Simulation summary

DFT-r2SCAN predicts that Y$_{2}$Pd$_{6}$Sn [P$\bar{3}$m1] has a tin electric field gradient (V$_{zz}$) of -13.0 ×10²¹ V/m² and an asymmetry parameter of the electric field gradient at Sn of 0.00.
DFT-r2SCAN gives La3RhPd [P21/c] a rhodium electric field gradient (V$_{zz}$) of -7.03 ×10²¹ V/m², an asymmetry parameter of the electric field gradient at Rh of 0.74, a palladium electric field gradient (V$_{zz}$) of 7.99 ×10²¹ V/m², an asymmetry parameter of the electric field gradient at Pd of 0.92, a size of the Pd NMR quadrupolar coupling C$_{Q}$ of 128 MHz and a position of the highest-frequency peak in the palladium NQR spectrum of 34.2 MHz.
DFT-r2SCAN predicts that ScGa4 [Imma] has a scandium electric field gradient (V$_{zz}$) of -0.39 ×10²¹ V/m², an asymmetry parameter of the electric field gradient at Sc of 0.31, a size of the Sc NMR quadrupolar coupling C$_{Q}$ of 2.07 MHz and a position of the highest-frequency peak in the scandium NQR spectrum of 0.439 MHz.
DFT-r2SCAN predicts that CdZnO$_{2}$ [P3m1] has a cadmium electric field gradient (V$_{zz}$) of 7.24 ×10²¹ V/m², an asymmetry parameter of the electric field gradient at Cd of 0.00, a zinc electric field gradient (V$_{zz}$) of -5.58 ×10²¹ V/m², an asymmetry parameter of the electric field gradient at Zn of 0.00, a size of the Zn NMR quadrupolar coupling C$_{Q}$ of 16.5 MHz and a position of the highest-frequency peak in the zinc NQR spectrum of 4.94 MHz.
DFT-r2SCAN gives Hf$_{3}$CuAu$_{2}$Zn$_{3}$ [P$\bar{6}$2m] a copper electric field gradient (V$_{zz}$) of 2.74 ×10²¹ V/m² and an asymmetry parameter of the electric field gradient at Cu of 0.00.
DFT-r2SCAN predicts that MgRh3B [P63/mmc] has a boron electric field gradient (V$_{zz}$) of 0.12 ×10²¹ V/m², an asymmetry parameter of the electric field gradient at B of 0.00, a size of the B NMR quadrupolar coupling C$_{Q}$ of 0.119 MHz and a position of the highest-frequency peak in the boron NQR spectrum of 0.059 MHz.
DFT-r2SCAN gives Ca$_{2}$La$_{6}$CoRu [Fm$\bar{3}$m] a calcium electric field gradient (V$_{zz}$) of 0.00 ×10²¹ V/m², a lanthanum electric field gradient (V$_{zz}$) of 2.41 ×10²¹ V/m², an asymmetry parameter of the electric field gradient at La of 0.00, a size of the La NMR quadrupolar coupling C$_{Q}$ of 12.0 MHz, a position of the highest-frequency peak in the lanthanum NQR spectrum of 2.57 MHz and a cobalt electric field gradient (V$_{zz}$) of 0.00 ×10²¹ V/m².
DFT-r2SCAN predicts that HfTiAuN [Cmcm] has a titanium electric field gradient (V$_{zz}$) of 0.91 ×10²¹ V/m² and an asymmetry parameter of the electric field gradient at Ti of 0.03.
r2SCAN+U+rVV10 predicts that vanadium dibromide [R$\bar{3}$m] has a vanadium electric field gradient (V$_{zz}$) of -0.123 ×10²¹ V/m², an asymmetry parameter of the electric field gradient at V of 0.25, a size of the V NMR quadrupolar coupling C$_{Q}$ of 0.155 MHz, a position of the highest-frequency peak in the vanadium NQR spectrum of 0.033 MHz, a bromine electric field gradient (V$_{zz}$) of -2.80 ×10²¹ V/m² and an asymmetry parameter of the electric field gradient at Br of 0.33.
DFT-r2SCAN gives La$_{2}$AgSi$_{3}$ [Imm2] a silver electric field gradient (V$_{zz}$) of 11.7 ×10²¹ V/m² and an asymmetry parameter of the electric field gradient at Ag of 0.16.
DFT-r2SCAN gives Sc$_{3}$Ru$_{3}$AlGe$_{2}$ [P$\bar{6}$2m] a scandium electric field gradient (V$_{zz}$) of -2.19 ×10²¹ V/m², an asymmetry parameter of the electric field gradient at Sc of 0.62, a size of the Sc NMR quadrupolar coupling C$_{Q}$ of 11.7 MHz, a position of the highest-frequency peak in the scandium NQR spectrum of 2.40 MHz, a ruthenium electric field gradient (V$_{zz}$) of 6.01 ×10²¹ V/m² and an asymmetry parameter of the electric field gradient at Ru of 0.06.
r2SCAN+rVV10 predicts that Pb2Cu(OH)2Br3 [I41/acd] has an oxygen electric field gradient (V$_{zz}$) of 9.91 ×10²¹ V/m², an asymmetry parameter of the electric field gradient at O of 0.08, a size of the O NMR quadrupolar coupling C$_{Q}$ of 6.13 MHz, a position of the highest-frequency peak in the oxygen NQR spectrum of 1.84 MHz, a hydrogen electric field gradient (V$_{zz}$) of 4.06 ×10²¹ V/m² and an asymmetry parameter of the electric field gradient at H of 0.00.
DFT-r2SCAN predicts that V$_{2}$WPd [Cmmm] has a palladium electric field gradient (V$_{zz}$) of -6.89 ×10²¹ V/m², an asymmetry parameter of the electric field gradient at Pd of 0.59, a size of the Pd NMR quadrupolar coupling C$_{Q}$ of 110 MHz and a position of the highest-frequency peak in the palladium NQR spectrum of 31.2 MHz.
r2SCAN+rVV10 predicts that GdPSe$_{2}$S$_{2}$ [P$\bar{1}$] has a gadolinium electric field gradient (V$_{zz}$) of -7.57 ×10²¹ V/m², an asymmetry parameter of the electric field gradient at Gd of 0.77, a size of the Gd NMR quadrupolar coupling C$_{Q}$ of 232 MHz, a position of the highest-frequency peak in the gadolinium NQR spectrum of 127 MHz, a phosphorus electric field gradient (V$_{zz}$) of -1.82 ×10²¹ V/m² and an asymmetry parameter of the electric field gradient at P of 0.38.
DFT-r2SCAN gives RuAgZn$_{2}$ [P4/mmm] a ruthenium electric field gradient (V$_{zz}$) of -0.34 ×10²¹ V/m², an asymmetry parameter of the electric field gradient at Ru of 0.00, a size of the Ru NMR quadrupolar coupling C$_{Q}$ of 3.77 MHz, a position of the highest-frequency peak in the ruthenium NQR spectrum of 1.13 MHz, a silver electric field gradient (V$_{zz}$) of 12.1 ×10²¹ V/m² and an asymmetry parameter of the electric field gradient at Ag of 0.00.
r2SCAN+rVV10 predicts that KCdSbCl$_{6}$ [P312] has a potassium electric field gradient (V$_{zz}$) of -0.182 ×10²¹ V/m², an asymmetry parameter of the electric field gradient at K of 0.00, a size of the K NMR quadrupolar coupling C$_{Q}$ of 0.265 MHz, a position of the highest-frequency peak in the potassium NQR spectrum of 0.133 MHz, a cadmium electric field gradient (V$_{zz}$) of 0.32 ×10²¹ V/m² and an asymmetry parameter of the electric field gradient at Cd of 0.00.
DFT-r2SCAN gives Sc$_{5}$RuIr$_{4}$ [P4/mmm] a ruthenium electric field gradient (V$_{zz}$) of 2.25 ×10²¹ V/m², an asymmetry parameter of the electric field gradient at Ru of 0.00, a size of the Ru NMR quadrupolar coupling C$_{Q}$ of 25.0 MHz and a position of the highest-frequency peak in the ruthenium NQR spectrum of 7.51 MHz.
r2SCAN+rVV10 predicts that Cr2TiSe6 [C2/m] has a chromium electric field gradient (V$_{zz}$) of -1.65 ×10²¹ V/m², an asymmetry parameter of the electric field gradient at Cr of 0.15, a size of the Cr NMR quadrupolar coupling C$_{Q}$ of 5.99 MHz, a position of the highest-frequency peak in the chromium NQR spectrum of 3.00 MHz, a titanium electric field gradient (V$_{zz}$) of -2.71 ×10²¹ V/m² and an asymmetry parameter of the electric field gradient at Ti of 0.28.
DFT-r2SCAN gives ZrTiC$_{2}$ [R$\bar{3}$m] a zirconium electric field gradient (V$_{zz}$) of 0.73 ×10²¹ V/m², an asymmetry parameter of the electric field gradient at Zr of 0.00, a size of the Zr NMR quadrupolar coupling C$_{Q}$ of 3.09 MHz, a position of the highest-frequency peak in the zirconium NQR spectrum of 0.927 MHz, a titanium electric field gradient (V$_{zz}$) of -0.37 ×10²¹ V/m² and an asymmetry parameter of the electric field gradient at Ti of 0.00.
r2SCAN+rVV10 gives Ba2FeSe3 [Pnma] an iron electric field gradient (V$_{zz}$) of -13.9 ×10²¹ V/m² and an asymmetry parameter of the electric field gradient at Fe of 0.06.
r2SCAN+U predicts that SrPb$_{2}$PuO$_{6}$ [C2/m] has a strontium electric field gradient (V$_{zz}$) of -10.0 ×10²¹ V/m², an asymmetry parameter of the electric field gradient at Sr of 0.49, a size of the Sr NMR quadrupolar coupling C$_{Q}$ of 73.9 MHz, a position of the highest-frequency peak in the strontium NQR spectrum of 12.1 MHz, a lead electric field gradient (V$_{zz}$) of -15.2 ×10²¹ V/m² and an asymmetry parameter of the electric field gradient at Pb of 0.89.
DFT-r2SCAN predicts that Sc$_{4}$Ir$_{2}$PtZn [R$\bar{3}$m] has a zinc electric field gradient (V$_{zz}$) of -0.15 ×10²¹ V/m², an asymmetry parameter of the electric field gradient at Zn of 0.00, a size of the Zn NMR quadrupolar coupling C$_{Q}$ of 0.451 MHz and a position of the highest-frequency peak in the zinc NQR spectrum of 0.135 MHz.
DFT-r2SCAN gives La$_{8}$Zn$_{2}$Ga [C2/m] a zinc electric field gradient (V$_{zz}$) of 0.60 ×10²¹ V/m², an asymmetry parameter of the electric field gradient at Zn of 0.45, a size of the Zn NMR quadrupolar coupling C$_{Q}$ of 1.76 MHz, a position of the highest-frequency peak in the zinc NQR spectrum of 0.510 MHz, a gallium electric field gradient (V$_{zz}$) of -1.72 ×10²¹ V/m² and an asymmetry parameter of the electric field gradient at Ga of 0.06.
DFT-r2SCAN predicts that MoRh$_{2}$Ir [Cmcm] has a molybdenum electric field gradient (V$_{zz}$) of -2.40 ×10²¹ V/m², an asymmetry parameter of the electric field gradient at Mo of 0.56, a size of the Mo NMR quadrupolar coupling C$_{Q}$ of 1.28 MHz, a position of the highest-frequency peak in the molybdenum NQR spectrum of 0.363 MHz, a rhodium electric field gradient (V$_{zz}$) of 1.26 ×10²¹ V/m² and an asymmetry parameter of the electric field gradient at Rh of 0.82.
r2SCAN+rVV10 gives copper germanium telluride [Cc] a germanium electric field gradient (V$_{zz}$) of -4.93 ×10²¹ V/m², an asymmetry parameter of the electric field gradient at Ge of 0.86, a size of the Ge NMR quadrupolar coupling C$_{Q}$ of 23.4 MHz and a position of the highest-frequency peak in the germanium NQR spectrum of 3.65 MHz.
DFT-r2SCAN predicts that MgZn$_{3}$F$_{8}$ [Cm] has a magnesium electric field gradient (V$_{zz}$) of 0.43 ×10²¹ V/m², an asymmetry parameter of the electric field gradient at Mg of 0.79, a size of the Mg NMR quadrupolar coupling C$_{Q}$ of 2.08 MHz and a position of the highest-frequency peak in the magnesium NQR spectrum of 0.570 MHz.
r2SCAN+U gives dicobalt silicate [Imma] a silicon electric field gradient (V$_{zz}$) of 2.90 ×10²¹ V/m² and an asymmetry parameter of the electric field gradient at Si of 0.12.
DFT-r2SCAN gives K2PdTe3O12 [R-3m] a potassium electric field gradient (V$_{zz}$) of 0.46 ×10²¹ V/m², an asymmetry parameter of the electric field gradient at K of 0.00, a size of the K NMR quadrupolar coupling C$_{Q}$ of 0.671 MHz, a position of the highest-frequency peak in the potassium NQR spectrum of 0.335 MHz, a tellurium electric field gradient (V$_{zz}$) of -18.2 ×10²¹ V/m² and an asymmetry parameter of the electric field gradient at Te of 0.12.
DFT-r2SCAN gives LaIr$_{3}$Si$_{2}$ [P6/mmm] a lanthanum electric field gradient (V$_{zz}$) of 10.7 ×10²¹ V/m², an asymmetry parameter of the electric field gradient at La of 0.00, a size of the La NMR quadrupolar coupling C$_{Q}$ of 53.4 MHz, a position of the highest-frequency peak in the lanthanum NQR spectrum of 11.5 MHz, a silicon electric field gradient (V$_{zz}$) of -2.92 ×10²¹ V/m² and an asymmetry parameter of the electric field gradient at Si of 0.00.
DFT-r2SCAN predicts that KLiTiO$_{3}$ [Cmcm] has a potassium electric field gradient (V$_{zz}$) of 3.62 ×10²¹ V/m², an asymmetry parameter of the electric field gradient at K of 0.07, a size of the K NMR quadrupolar coupling C$_{Q}$ of 5.28 MHz, a position of the highest-frequency peak in the potassium NQR spectrum of 2.64 MHz, a lithium electric field gradient (V$_{zz}$) of 0.041 ×10²¹ V/m² and an asymmetry parameter of the electric field gradient at Li of 0.56.
DFT-r2SCAN gives PrPd2Al [Pnma] a palladium electric field gradient (V$_{zz}$) of -7.76 ×10²¹ V/m², an asymmetry parameter of the electric field gradient at Pd of 0.73, a size of the Pd NMR quadrupolar coupling C$_{Q}$ of 124 MHz, a position of the highest-frequency peak in the palladium NQR spectrum of 34.3 MHz, an aluminum electric field gradient (V$_{zz}$) of 2.01 ×10²¹ V/m² and an asymmetry parameter of the electric field gradient at Al of 0.10.
r2SCAN+rVV10 gives BaCu2BiSb [P4/nmm] a barium electric field gradient (V$_{zz}$) of 3.32 ×10²¹ V/m², an asymmetry parameter of the electric field gradient at Ba of 0.00, a size of the Ba NMR quadrupolar coupling C$_{Q}$ of 18.9 MHz, a position of the highest-frequency peak in the barium NQR spectrum of 9.47 MHz, a bismuth electric field gradient (V$_{zz}$) of -65.4 ×10²¹ V/m² and an asymmetry parameter of the electric field gradient at Bi of 0.00.